Computed values

MgHg2Cd2Te5 in I-4m2, tetragonal by phonons at Γ and the response to a field (r2SCAN+rVV10) => static dielectric constant used in AMSET 13.3, effective polar phonon frequency in energy units 16 meV
CuCd2AlSe2S2 in Cm, monoclinic by phonons at Γ and the response to a field (r2SCAN+rVV10) => static dielectric constant used in AMSET 9.0, effective polar phonon frequency in energy units 25 meV